Computed values

At the r2SCAN + SOC level, mobile electrons in LiNb3O8 (P21/c) (remark: The electrons are so heavy that they may hop rather than move in bands, which the calculation assumes) shows a Seebeck coefficient at 600 K (doping 1e+18 per cm³) of -765 μV/K, a Seebeck coefficient at 600 K (doping 1e+19 per cm³) of -567 μV/K, a Seebeck coefficient at 600 K (doping 1e+20 per cm³) of -369 μV/K and a Seebeck coefficient at 600 K (doping 1e+21 per cm³) of -175 μV/K.
According to HSE06 + SOC, mobile electrons in C6H6CuN5 (Pmmn) has a Seebeck coefficient at 600 K (doping 1e+18 per cm³) of -726 μV/K, a Seebeck coefficient at 600 K (doping 1e+19 per cm³) of -528 μV/K, a Seebeck coefficient at 600 K (doping 1e+20 per cm³) of -331 μV/K and a Seebeck coefficient at 600 K (doping 1e+21 per cm³) of -147 μV/K.
According to HSE06 + SOC, free holes in β-V2O5 (P21/m) has a Seebeck coefficient at 600 K (doping 1e+18 per cm³) of 810 μV/K, a Seebeck coefficient at 600 K (doping 1e+19 per cm³) of 612 μV/K, a Seebeck coefficient at 600 K (doping 1e+20 per cm³) of 414 μV/K and a Seebeck coefficient at 600 K (doping 1e+21 per cm³) of 222 μV/K.
At the r2SCAN + SOC level, mobile electrons in Na3RhH6 (Pnma) shows a Seebeck coefficient at 600 K (doping 1e+18 per cm³) of -598 μV/K, a Seebeck coefficient at 600 K (doping 1e+19 per cm³) of -400 μV/K, a Seebeck coefficient at 600 K (doping 1e+20 per cm³) of -211 μV/K and a Seebeck coefficient at 600 K (doping 1e+21 per cm³) of -68 μV/K.
At the HSE06 + SOC level, free holes in Mg2Ga2Se5 (P-3m1) shows a Seebeck coefficient at 600 K (doping 1e+18 per cm³) of 576 μV/K, a Seebeck coefficient at 600 K (doping 1e+19 per cm³) of 380 μV/K, a Seebeck coefficient at 600 K (doping 1e+20 per cm³) of 205 μV/K and a Seebeck coefficient at 600 K (doping 1e+21 per cm³) of 104 μV/K.
According to HSE06 + SOC, mobile electrons in AgNb(PO4)2 (C2/m) has a Seebeck coefficient at 600 K (doping 1e+18 per cm³) of -713 μV/K, a Seebeck coefficient at 600 K (doping 1e+19 per cm³) of -515 μV/K, a Seebeck coefficient at 600 K (doping 1e+20 per cm³) of -319 μV/K and a Seebeck coefficient at 600 K (doping 1e+21 per cm³) of -138 μV/K.
At the HSE06 + SOC level, mobile electrons in LBO (LiB3O5) shows a Seebeck coefficient at 600 K (doping 1e+18 per cm³) of -715 μV/K, a Seebeck coefficient at 600 K (doping 1e+19 per cm³) of -518 μV/K, a Seebeck coefficient at 600 K (doping 1e+20 per cm³) of -326 μV/K and a Seebeck coefficient at 600 K (doping 1e+21 per cm³) of -152 μV/K.
According to HSE06 + SOC, electrons in LaSe2 (P21/c) has a Seebeck coefficient at 600 K (doping 1e+18 per cm³) of -442 μV/K, a Seebeck coefficient at 600 K (doping 1e+19 per cm³) of -263 μV/K and a Seebeck coefficient at 600 K (doping 1e+20 per cm³) of -103 μV/K.
At the HSE06 + SOC level, free holes in CaZrGeO5 (P-1) shows a Seebeck coefficient at 600 K (doping 1e+18 per cm³) of 808 μV/K, a Seebeck coefficient at 600 K (doping 1e+19 per cm³) of 609 μV/K, a Seebeck coefficient at 600 K (doping 1e+20 per cm³) of 411 μV/K and a Seebeck coefficient at 600 K (doping 1e+21 per cm³) of 212 μV/K.
At the HSE06 + SOC level, free holes in Mg3MoN4 (C2/m) shows a Seebeck coefficient at 600 K (doping 1e+18 per cm³) of 587 μV/K, a Seebeck coefficient at 600 K (doping 1e+19 per cm³) of 390 μV/K, a Seebeck coefficient at 600 K (doping 1e+20 per cm³) of 202 μV/K and a Seebeck coefficient at 600 K (doping 1e+21 per cm³) of 69 μV/K.
According to HSE06 + SOC, free holes in Ba2HfSe4 (I4/mmm) has a Seebeck coefficient at 600 K (doping 1e+18 per cm³) of 699 μV/K, a Seebeck coefficient at 600 K (doping 1e+19 per cm³) of 501 μV/K, a Seebeck coefficient at 600 K (doping 1e+20 per cm³) of 307 μV/K and a Seebeck coefficient at 600 K (doping 1e+21 per cm³) of 134 μV/K.
According to r2SCAN + SOC, mobile electrons in K2TiS3 (C2/c) has a Seebeck coefficient at 600 K (doping 1e+18 per cm³) of -694 μV/K, a Seebeck coefficient at 600 K (doping 1e+19 per cm³) of -496 μV/K, a Seebeck coefficient at 600 K (doping 1e+20 per cm³) of -298 μV/K and a Seebeck coefficient at 600 K (doping 1e+21 per cm³) of -91 μV/K.